Task: estimate the r2SCAN+U result for the (101) facet of Ba3VO5 (barium vanadium oxide) (I4/mcm, No. 140) (terminated by a half-occupied layer of O over O and Ba, from the bulk band edges).
Answer: surface ionisation energy 2.56 eV

Q: What does HSE06 give for RbCON4H(001) surface (P-1, No. 2) (terminated by 2 N over RbN, from the bulk band edges)?
A: The surface ionisation energy is 5.78 eV.

Q: What does r2SCAN give for cesium fluorosilicate(111) surface (Fm-3m, No. 225)?
A: The surface ionisation energy is 7.80 eV.

Task: estimate the HSE06 result for the (001) facet of La3BiO7 (lanthanum bismuth oxide) (Cmcm, No. 63) (terminated by a half-occupied layer of LaBi over 2 O, from the bulk band edges).
Answer: surface ionisation energy 5.98 eV

Q: What does HSE06 give for the (001) surface of CsKMo3O10 (P-1) (ending in O over Cs, from the bulk band edges)?
A: The surface ionisation energy is 7.61 eV.

Task: estimate the HSE06 result for Al2CS(110) surface (I-42d, No. 122) (10.6 Å film).
Answer: surface ionisation energy 5.71 eV

Q: What does HSE06 give for the (010) facet of K2PtTe2 (potassium platinum telluride) (Immm, No. 71) (terminated by Te over K2Pt, from the bulk band edges)?
A: The surface ionisation energy is 5.23 eV.

Task: estimate the r2SCAN result for the (11-20) surface of PbSnPo2 (R-3m) (9.2 Å film).
Answer: surface ionisation energy 4.52 eV

Q: What does HSE06 give for CuAg2PS4(112) surface (I-4, No. 82) (terminated by S over 2 S, from the bulk band edges)?
A: The surface ionisation energy is 6.43 eV.

Q: What does SG4 give for CuCs2BrCl6(100) surface (I4/mmm, No. 139) (3.7 Å film)?
A: The surface ionisation energy is 5.88 eV.

Q: What does r2SCAN give for TiMnGdNaO6(010) surface (Pc, No. 7)?
A: The surface ionisation energy is 6.33 eV.

Q: What does r2SCAN+rVV10 give for C5H10CuO6(10-1) surface (P21, No. 4) (terminated by H (out of H3O4) over H2O4 (out of H3O4) and H, from the bulk band edges)?
A: The surface ionisation energy is 5.83 eV.

Q: What does r2SCAN give for the (11-20) facet of KZn4P3 (potassium zinc phosphide) (R-3m, No. 166) (4.0 Å film)?
A: The surface ionisation energy is 4.37 eV.

Task: estimate the r2SCAN result for the (11-20) facet of Rb2LiGaF6 (rubidium lithium gallium fluoride) (R-3m, No. 166) (terminated by 2 F over Rb2LiGaF2, from the bulk band edges).
Answer: surface ionisation energy 8.86 eV

Q: What does LDA give for lead metastannate(11-20) surface (R-3, No. 148) (10.9 Å film)?
A: The surface ionisation energy is 6.44 eV.

Task: estimate the r2SCAN result for Ta2Pr2O7Cl2(010) surface (C2/m, No. 12) (terminated by Ta2Pr2O7Cl2 over Ta2Pr2O7Cl2, from the bulk band edges) (remark: 4f levels left out).
Answer: surface ionisation energy 6.57 eV